formula  space group  theory  threshold energy for direct absorption of 10 per micrometer [eV]  linear absorption coefficient (direct transitions, 589 nm) [per μm]  ideal solar cell efficiency for a 0.5 μm thick absorber with direct absorption only [%]
Na₆VH₈  Fm3̄m  r2SCAN shifted to the HSE06 gap  5.86  0.00  0.1